First-principles data

Formula & Theory & Interfacial separation [Å] \\
\hline
Al(001) on AlN(11−20) (wurtzite structure) & r2SCAN+rVV10 & 2.02 \\
PtSi(011)–Ir(111) interface & r2SCAN+rVV10 & 1.80 \\
ThO2(110)–W(110) interface & r2SCAN+rVV10 & 2.19 \\
Ti(0001) on YVO4(100) (zircon structure) & r2SCAN+rVV10 & 0.97 \\
Fe(110) on Si3N4(10−10) (β-silicon nitride structure) & r2SCAN+rVV10 & 1.76 \\
TiO2-terminated BaTiO3(001)–Ta(110) interface & r2SCAN+rVV10 & 1.72 \\
CaCO3(10−14)–Ir(001) interface & r2SCAN+rVV10 & 2.15 \\
Ca(111) on YOF(0001) (rhombohedral oxyfluoride structure) & r2SCAN+rVV10 & 2.29 \\
LaScO3(100)–Nb(110) interface & r2SCAN+rVV10 & 1.51 \\
zinc blende-type SiC(110)–La(111) interface & r2SCAN+rVV10 & 2.14 \\
MoO2(100)–Co(0001) interface & r2SCAN+rVV10 & 1.66 \\
SnO2(101)–Rh(111) interface & r2SCAN+rVV10 & 1.74 \\
Ta-terminated Ta2N(0001)–TiN(001) interface & r2SCAN+rVV10 & 2.03 \\
rock salt-type TaN(110)–CuPd(110) interface & r2SCAN+rVV10 & 2.01 \\
SnO2-terminated BaSnO3(001)–Au(111) interface & r2SCAN+rVV10 & 2.43 \\
SrO-terminated SrTiO3(001)–Al3Sc(111) interface & r2SCAN+rVV10 & 2.53 \\